Simulation summary

RaLaCuO2(BO3) [P4bm] by r2SCAN+U → mean Bader basin volume (Ra) 25.0 Å³, mean Bader basin volume (La) 17.4 Å³, mean Bader basin volume (Cu) 10.3 Å³, mean Bader basin volume (B) 1.5 Å³, mean Bader basin volume (O) 13.3 Å³
PdSn4 [Ccce] by DFT (r2SCAN) → mean Bader basin volume (Pd) 20.5 Å³, mean Bader basin volume (Sn) 25.1 Å³
C4H16N2O10 [P-1] by r2SCAN+rVV10 → mean Bader basin volume (C) 6.2 Å³, mean Bader basin volume (H) 2.9 Å³, mean Bader basin volume (O) 15.3 Å³, mean Bader basin volume (N) 12.3 Å³
FeV4O12 [P1] by r2SCAN+U → mean Bader basin volume (Fe) 7.6 Å³, mean Bader basin volume (V) 7.4 Å³, mean Bader basin volume (O) 16.1 Å³
CsY(BH4)4 [I41/a] by DFT (r2SCAN) → mean Bader basin volume (Cs) 40.9 Å³, mean Bader basin volume (Y) 13.6 Å³, mean Bader basin volume (B) 4.0 Å³, mean Bader basin volume (H) 11.2 Å³
Pd2InTe3 [P-3m1] by r2SCAN+rVV10 → mean Bader basin volume (Pd) 19.3 Å³, mean Bader basin volume (In) 22.5 Å³, mean Bader basin volume (Te) 28.7 Å³
TiV6Mn2 [C2/m] by DFT (r2SCAN) → mean Bader basin volume (Ti) 10.3 Å³, mean Bader basin volume (V) 12.4 Å³, mean Bader basin volume (Mn) 15.5 Å³
Co4PtGa5 [P4/mmm] by DFT (r2SCAN) → mean Bader basin volume (Co) 12.0 Å³, mean Bader basin volume (Pt) 18.2 Å³, mean Bader basin volume (Ga) 11.4 Å³
Sc11Mg13 [Cmmm] by DFT (r2SCAN) → mean Bader basin volume (Sc) 18.6 Å³, mean Bader basin volume (Mg) 27.2 Å³
Hf2RuB2 [P4/mbm] by DFT (r2SCAN) → mean Bader basin volume (Hf) 11.8 Å³, mean Bader basin volume (Ru) 17.7 Å³, mean Bader basin volume (B) 11.2 Å³
AcRhH6 [R-3m] by DFT (r2SCAN) → mean Bader basin volume (Ac) 23.2 Å³, mean Bader basin volume (Rh) 16.9 Å³, mean Bader basin volume (H) 6.8 Å³
La2CuN2 [I4/mmm] by DFT (r2SCAN) → mean Bader basin volume (La) 20.4 Å³, mean Bader basin volume (Cu) 17.6 Å³, mean Bader basin volume (N) 14.2 Å³
TbNiIn2 [Cmcm] by DFT (r2SCAN) → mean Bader basin volume (Tb) 18.4 Å³, mean Bader basin volume (Ni) 17.6 Å³, mean Bader basin volume (In) 23.2 Å³
Pd2Au3 [Cmcm] by DFT (r2SCAN) → mean Bader basin volume (Pd) 15.2 Å³, mean Bader basin volume (Au) 17.3 Å³
Ga3Bi [Pm-3m] by DFT (r2SCAN) → mean Bader basin volume (Ga) 20.7 Å³, mean Bader basin volume (Bi) 28.1 Å³
LaSc(AsO4)2 [P-3m1] by DFT (r2SCAN) → mean Bader basin volume (La) 19.0 Å³, mean Bader basin volume (Sc) 8.4 Å³, mean Bader basin volume (As) 7.4 Å³, mean Bader basin volume (O) 16.2 Å³
Y6Sb5S [C2/m] by r2SCAN+rVV10 → mean Bader basin volume (Y) 16.6 Å³, mean Bader basin volume (Sb) 41.2 Å³, mean Bader basin volume (S) 31.6 Å³
Nb2Co2AlSb [I-42d] by DFT (r2SCAN) → mean Bader basin volume (Nb) 15.4 Å³, mean Bader basin volume (Co) 18.8 Å³, mean Bader basin volume (Al) 8.3 Å³, mean Bader basin volume (Sb) 22.3 Å³
K2AgCl3F [Immm] by r2SCAN+rVV10 → mean Bader basin volume (K) 21.0 Å³, mean Bader basin volume (Ag) 15.0 Å³, mean Bader basin volume (Cl) 32.2 Å³, mean Bader basin volume (F) 15.6 Å³
Ti9SnO20 [C2/m] by DFT (r2SCAN) → mean Bader basin volume (Ti) 6.9 Å³, mean Bader basin volume (Sn) 9.6 Å³, mean Bader basin volume (O) 12.3 Å³
La2Ir3AuSb4 [P-4m2] by DFT (r2SCAN) → mean Bader basin volume (La) 22.5 Å³, mean Bader basin volume (Ir) 24.3 Å³, mean Bader basin volume (Au) 22.9 Å³, mean Bader basin volume (Sb) 21.2 Å³
Ca3AgGa3Ge2 [P-62m] by DFT (r2SCAN) → mean Bader basin volume (Ca) 13.9 Å³, mean Bader basin volume (Ag) 24.2 Å³, mean Bader basin volume (Ga) 21.4 Å³, mean Bader basin volume (Ge) 29.4 Å³
CaAl7 [Fm-3m] by DFT (r2SCAN) → mean Bader basin volume (Ca) 12.2 Å³, mean Bader basin volume (Al) 18.7 Å³
BaAgSb [I41md] by r2SCAN+rVV10 → mean Bader basin volume (Ba) 28.9 Å³, mean Bader basin volume (Ag) 27.3 Å³, mean Bader basin volume (Sb) 38.2 Å³
NaBa4Ru3O12 [P63mc] by DFT (r2SCAN) → mean Bader basin volume (Na) 6.9 Å³, mean Bader basin volume (Ba) 22.5 Å³, mean Bader basin volume (Ru) 9.7 Å³, mean Bader basin volume (O) 12.9 Å³
K(H2S)(SH) [Cmc21] by r2SCAN+rVV10 → mean Bader basin volume (K) 21.7 Å³, mean Bader basin volume (H) 5.8 Å³, mean Bader basin volume (S) 30.9 Å³
Ti3Co4In [P4/mmm] by DFT (r2SCAN) → mean Bader basin volume (Ti) 9.8 Å³, mean Bader basin volume (Co) 15.7 Å³, mean Bader basin volume (In) 17.0 Å³
YSc2In [I-4m2] by DFT (r2SCAN) → mean Bader basin volume (Y) 20.6 Å³, mean Bader basin volume (Sc) 20.0 Å³, mean Bader basin volume (In) 40.1 Å³
CsCaInSe3 [Cmcm] by r2SCAN+rVV10 → mean Bader basin volume (Cs) 39.1 Å³, mean Bader basin volume (Ca) 13.8 Å³, mean Bader basin volume (In) 20.1 Å³, mean Bader basin volume (Se) 40.6 Å³
NiPdPtAl [I-4m2] by DFT (r2SCAN) → mean Bader basin volume (Ni) 10.5 Å³, mean Bader basin volume (Pd) 17.0 Å³, mean Bader basin volume (Pt) 21.1 Å³, mean Bader basin volume (Al) 5.3 Å³
Ca2Pt6As [C2/m] by DFT (r2SCAN) → mean Bader basin volume (Ca) 12.3 Å³, mean Bader basin volume (Pt) 20.5 Å³, mean Bader basin volume (As) 14.8 Å³
MnRuSi2 [P4/mmm] by DFT (r2SCAN) → mean Bader basin volume (Mn) 10.5 Å³, mean Bader basin volume (Ru) 15.0 Å³, mean Bader basin volume (Si) 10.2 Å³